Simulation summary

With r2SCAN+rVV10, we obtain for amorphous Ge31S50Se19 (remark: a learned potential made the glass) a density of 3.03 g/cm³. Calculations on Ni₈Pd [I4/mmm, tetragonal] with r²SCAN yield a density of 9.61 g/cm³, an energy above competing phases of 23 meV/atom, a cohesive energy of 4.57 eV/atom and a states at Fermi level of 1.18 per eV per atom. Calculations on CuO₃V [R3c, rhombohedral] with r2SCAN+U yield a density of 5.37 g/cm³. With r²SCAN, we obtain for BaGa₃La₂ [P4/mmm, tetragonal] a density of 5.952 g/cm³, a mean distance to the nearest neighbour of 3.284 Å, a lattice constant a of 3.872 Å, a lattice constant c of 11.62 Å and a mean distance from the Ba site to its 8 nearest neighbours of 3.557 Å. With r²SCAN, we obtain for S₅Y₆Zn [P4/nmm, tetragonal] (NM calculation) a density of 4.83 g/cm³, a cohesive energy of 5.37 eV/atom and a states at Fermi level of 0.40 per eV per atom. With r2SCAN+D3(BJ), we obtain for CNb₂Se₂ [R-3m, rhombohedral] (C2/m before relaxation) a density of 6.842 g/cm³, a mean distance to the nearest neighbour of 2.391 Å, a lattice constant a of 3.321 Å, a lattice constant c of 27.11 Å and a shortest distance from Nb to another atom of 2.241 Å. Calculations on NaAl3O6H2 [R-3m] with r²SCAN yield a density of 3.41 g/cm³, an energy above competing phases of 32 meV/atom and a cohesive energy of 5.37 eV/atom. Calculations on Co₀.₆₃Zr₀.₁₄Ta₀.₁₂Fe₀.₁₁ metallic glass with r²SCAN (remark: a learned potential made the glass; some cells are partly ordered) yield a density of 9.69 g/cm³. With r2SCAN+rVV10, we obtain for a-Hf₀.₇₁Mg₀.₁₆Ti₀.₁₃O₁.₈₄ (remark: a learned potential made the glass) a density of 8.197 g/cm³, a Young's modulus of 145.829 GPa, a mean coordination of the cations of 6.137, a mean bond length of 2.081 Å and a formation energy of -3.593 eV/atom. With r²SCAN, we obtain for Se₄Zr₅ [I4/m, tetragonal] a density of 6.40 g/cm³, an energy above competing phases of 108 meV/atom, a cohesive energy of 5.56 eV/atom and a states at Fermi level of 0.64 per eV per atom. With GGA-PBEsol, we obtain for Ca₃O₉Ti₂Zr [P-3m1, trigonal] a density of 4.075 g/cm³, a mean distance to the nearest neighbour of 2.052 Å, a lattice constant a of 5.523 Å, a lattice constant c of 6.961 Å and a mean distance from the Ca site to its 12 nearest neighbours of 2.789 Å. Calculations on C49 HfSi₂ with r²SCAN yield a density of 8.03 g/cm³, an energy above competing phases of 10 meV/atom, a cohesive energy of 5.79 eV/atom and a states at Fermi level of 0.21 per eV per atom. In the lab, HfSi2 (Cmcm) shows a density of 8.03 g/cm³ (orthorhombic, theoretical (X-ray) density). With r²SCAN, we obtain for CoLa [I4₁/amd, tetragonal] a density of 6.65 g/cm³, an energy above competing phases of 114 meV/atom, a cohesive energy of 4.28 eV/atom and a states at Fermi level of 0.68 per eV per atom. Calculations on La₂O₂Zr [I4/mmm, tetragonal] with r²SCAN yield a density of 5.148 g/cm³, a mean distance to the nearest neighbour of 2.679 Å, a lattice constant a of 3.977 Å, a lattice constant c of 16.35 Å and a mean distance from the Zr site to its 20 nearest neighbours of 4.210 Å. With r²SCAN, we obtain for NiP [Cmcm, orthorhombic] a density of 5.84 g/cm³, an energy above competing phases of 319 meV/atom, a cohesive energy of 4.19 eV/atom and a states at Fermi level of 0.63 per eV per atom. With LDA, we obtain for Cu₅Y₃ [Cmcm, orthorhombic] a density of 6.82 g/cm³, an energy above competing phases of 23 meV/atom and a states at Fermi level of 0.56 per eV per atom. With r2SCAN+rVV10, we obtain for a-Al₀.₇₂B₀.₂Ti₀.₀₈O₁.₅₄ (remark: a learned potential made the glass) a density of 3.026 g/cm³, a Young's modulus of 133.493 GPa, a mean coordination of the cations of 4.379, a mean bond length of 1.760 Å and a formation energy of -3.080 eV/atom. Calculations on InGeSb [Pnma] with r2SCAN+rVV10 yield a density of 5.62 g/cm³, an energy above competing phases of 88 meV/atom, a cohesive energy of 3.21 eV/atom and a states at Fermi level of 0.03 per eV per atom. With HSE, we obtain for Y4Cu4W7O29(SeO3) [P1] a density of 7.02 g/cm³ and an energy above competing phases of 80 meV/atom. Calculations on NbPt₂S₆ [C2/m, monoclinic] with r2SCAN+rVV10 yield a density of 6.205 g/cm³, a mean distance to the nearest neighbour of 2.401 Å, a lattice constant a of 11.66 Å, a lattice constant b of 3.510 Å, a lattice constant c of 9.845 Å and a β of the conventional cell of 116.2 °. With r2SCAN+rVV10, we obtain for GeTe₄Y₂ [P4/mmm, tetragonal] a density of 5.54 g/cm³, an energy above competing phases of 179 meV/atom, a cohesive energy of 4.30 eV/atom and a states at Fermi level of 0.21 per eV per atom. With r2SCAN+rVV10, we obtain for AlF₂NSeSi [P2₁/c, monoclinic] a density of 3.77 g/cm³, an energy above competing phases of 200 meV/atom and a cohesive energy of 5.10 eV/atom. Calculations on AlRh₂Sc [Fm-3m, cubic] with r²SCAN yield a density of 7.80 g/cm³, a cohesive energy of 5.79 eV/atom and a states at Fermi level of 0.117 per eV per atom. With r²SCAN, we obtain for Pd₃S₅Sb [P2₁2₁2₁, orthorhombic] a density of 5.70 g/cm³, an energy above competing phases of 93 meV/atom, a cohesive energy of 3.60 eV/atom and a states at Fermi level of 0.25 per eV per atom.